DFT results

We ran r2SCAN+rVV10 on a Ne interstitial defect (Ne$_{\mathrm{i}}$) in tetragonal TlTb$_5$Te$_4$ (space group I4/m) (remark: 4f moments left out) and found that its interstitial neon binding energy is -2.43 eV, its ΔV on adding one Ne atom is 17.8 Å^3 and its change in total magnetization of the cell upon insertion of one Ne atom is 0.00 μB.